DFT results

At the PBEsol+DMFT at 600 K with a fixed double counting level, Rb4MgTi4Te9 (space group R3m) (double counting: fixed, kelvin: 600) shows a magnetic-ion PDOS normalized to the total DOS at the poorer DMFT gap edge (0 when the gap is absent or determined by a wide band) of 0.00 %.